Simulation summary

Crystal & Theory & Remark & Result \\
\hline
tetragonal Ba2CaWO6(112) with a cubic AlSb(110) overlayer & r2SCAN+rVV10 & - & work of separation 1.17 J/m²; shortest distance across 1.75 Å; interface dipole 1.24 eV \\
monoclinic TaAs2(10-1) with a tetragonal Sn(101) overlayer, fit 3 & r2SCAN+rVV10 & - & work of separation 1.09 J/m²; shortest distance across 2.71 Å; contact potential -1.00 eV \\
hexagonal CaAgAs(10-10) with a tetragonal Sr4As2O(101) overlayer & r2SCAN+rVV10 & - & work of separation 1.11 J/m²; shortest distance across 2.18 Å; interface dipole -1.91 eV \\
cubic Y2Ti2O7(110) with a monoclinic ZrS3(001) overlayer & r2SCAN+rVV10 & - & work of separation 0.343 J/m²; shortest distance across 2.86 Å; interface dipole -0.364 eV \\
rhombohedral NaYS2(0001) with a monoclinic PbTi3O7(101) overlayer, fit 2 & r2SCAN+rVV10 & - & work of separation 0.752 J/m²; shortest distance across 2.10 Å; interface dipole 2.19 eV \\
monoclinic HfO2(10-1) with a rhombohedral As(0001) overlayer & r2SCAN+rVV10 & this method failed a lab check: work of separation & work of separation 0.55 J/m² \\
F-43m ZnSe(110) on Fd-3m Si(110), fit 3 & r2SCAN+rVV10 & - & work of separation 1.36 J/m²; shortest distance across 2.33 Å; interface dipole -0.431 eV \\
Ni(001)/Ni2Si(210) & r2SCAN+rVV10 & this method failed its lab check & work of separation 4.17 J/m²; work of adhesion (at most twice the metal's surface energy) 4.17 J/m²; contact angle 65 degrees \\
cubic CdS(110) with a tetragonal BaTiO3(100) overlayer & r2SCAN+rVV10 & - & work of separation 0.749 J/m²; shortest distance across 2.39 Å; interface dipole -0.663 eV \\
rhombohedral LiCoO2(10-14) with a cubic Al(100) overlayer, fit 2 & r2SCAN+rVV10 & this method failed a lab check: work of separation & work of separation 2.58 J/m² \\
In(101)/Mg-terminated KMgF3(001) & r2SCAN+rVV10 & this method failed a lab check: a work of adhesion's change between two substrates & work of separation 0.35 J/m²; work of adhesion (at most twice the metal's surface energy) 0.35 J/m²; contact angle 109 degrees \\
orthorhombic KAuO2(010) with an orthorhombic FeSe2(101) overlayer & r2SCAN+rVV10 & - & work of separation 0.290 J/m²; shortest distance across 3.32 Å; interface dipole 1.44 eV \\
P-4m2 HgCdTe2(100) [zincblende (110)] on P4/nmm SrTiN2(001) & r2SCAN+rVV10 & - & work of separation 0.43 J/m²; shortest distance across 2.21 Å; interface dipole 1.43 eV \\
hexagonal BeO(11-20) with a cubic AcH2(111) overlayer & r2SCAN+rVV10 & this method failed a lab check: work of separation & work of separation 0.862 J/m² \\
P63/mmc Zr(10-10) on Pbca HfO2(010), fit 3 & r2SCAN+rVV10 & this method failed a lab check: work of separation & work of separation 2.58 J/m² \\
tetragonal Cu2ZnSnSe4(001) with a tetragonal HfO2(001) overlayer & r2SCAN+rVV10 & - & work of separation 0.53 J/m²; shortest distance across 2.06 Å; interface dipole -0.67 eV \\